Simulation summary

wurtzite AlN, Mo_Al defect / r²SCAN with HSE06 band edges / transition level ε(3+/2+) measured from the VBM: 1.26 eV / transition level ε(3+/2+) measured down from the CBM: 4.34 eV / transition level ε(2+/+) measured from the VBM: 1.82 eV / transition level ε(2+/+) measured down from the CBM: 3.78 eV / transition level ε(+/0) measured from the VBM: 3.98 eV / transition level ε(+/0) measured down from the CBM: 1.62 eV
V₄CrCoO₁₂ (space group No. 1) / r²SCAN+U / C45: -3.4 GPa / C46: -2.7 GPa / C56: -2.0 GPa
Zn₂PdBa (space group No. 166), (0001) biaxial strain, ε = +1.2% / HSE06 (remark: without LO-TO splitting) / highest-frequency Γ mode without LO–TO splitting: 154 cm^-1
β-AlLi, (110) biaxial strain, ε = +0.75% / PBEsol / room-temperature resistivity: 33.9 μΩ cm; vs observed: unstrained AlLi (NaTl type, Fd-3m): resistivity = 10 μΩ cm (approximate value)
CrSrSeO₆ (space group No. 5) / r2SCAN / C46: -25.4 GPa
Pt₃RhFe (space group No. 63) / r2SCAN / magnetisation μ_0M: 0.86 T / spin polarization at the Fermi level: 15 %
C₁₈H₂₆CuN₄O₈S₂ (space group No. 2) / r²SCAN+rVV10 / bandgap pressure coefficient α_P: 1.9 meV/GPa / computed dE_g/d ln V: -0.04 eV / computed dE_g^dir/d ln V: 0.01 eV / bulk modulus under hydrostatic loading: 18.8 GPa
Tl₂Li₅ (space group No. 166) / r2SCAN / elongation of the Wulff shape: 1 / particle flatness (Wulff model): 1.04 / fractional area of the dominant set of symmetry-equivalent faces on the Wulff polyhedron: 30 % / mean surface energy of the equilibrium morphology: 0.61 J/m2 / 5 nm particle formation energy: -0.180 eV per atom / equilibrium morphology sphericity: 0.95
H₄MgCdO₄ (space group No. 1) / HSE06+BSE / electron–hole binding energy of the lowest direct excitonic state: 0.757 eV / lowest bright exciton energy: 3.941 eV / n(589 nm) with excitonic effects: 1.734
Al₂Pd₃Y (space group No. 194) / r2SCAN / unscreened Drude plasma energy: 5.16 eV / smallest eigenvalue of the unscreened plasma frequency tensor: 4.32 eV / first (lowest) plasmon energy: 14.20 eV / −ε′/ε″ (633 nm): 0.29 / solar absorptance α_s (opaque): 36 % / daylight transmission at 10 nm thickness: 41 %
In₄Se₃S (space group No. 186), electrons as charge carriers / r²SCAN + SOC / thermopower S with 1e+18 carriers/cm³ at 300 K: -252 uV/K / thermopower S with 1e+19 carriers/cm³ at 300 K: -97 uV/K / thermopower S with 1e+20 carriers/cm³ at 300 K: -23 uV/K
TiHfGe₂ (space group No. 166) / BEEF-vdW / density of electronic states g(E) within roughly 0.2 eV on either side of the Fermi level: 0.289 states/eV per atom / Fermi-surface average of v_F: 3.908 10⁵ m/s
Ta₂TiGeC₄ (space group No. 160) / PET-OMAD-S (machine-learned potential) / mean atomic volume: 10.6 Å^3/atom
ZnGaInO₄ (space group No. 10), Al_Zn-Sn_In associate, ordered alloy / PBE0 / binding energy E_b for Al_Zn• + Sn_In• ⇌ (Al_Zn-Sn_In)•• (positive = bound): -0.33 eV
Cu₂SrBa (space group No. 186) / r²SCAN+rVV10 / unscreened Drude plasma energy: 2.88 eV / first (lowest) plasmon energy: 7.07 eV / −ε′/ε″ (633 nm): 1.4 / solar absorptance α_s (opaque): 37 % / daylight transmission at 10 nm thickness: 52 % / hyperbolic window width: 0.00 eV
Tl4SeS2 (space group Cmcm) / r²SCAN+rVV10 / reflectivity at 450 nm: 31 % / reflectivity at 550 nm: 32 % / reflectivity at 633 nm: 34 % / reflectivity at 650 nm: 34 %